DFT results

Within hybrid DFT (HSE06), Al3IrRh2 (No. 123) is found to have a volume of the conventional unit cell of 78.85 Å³ and a number of formula units Z of 1.
Within DFT (PBEsol), ZrPt4Pd (Cmcm) is found to have a volume of the conventional unit cell (24 atoms) of 374.1 Å³ and a volume per atom of 15.59 Å³.